Computed values

With GGA-PBE, we obtain for In2Ga2AlSb2As3 in No. 8 a ΔH_mix relative to In2Ga2AlSb5 (Cm) and In2Ga2AlAs5 (Cm) of 4.306 meV per atom.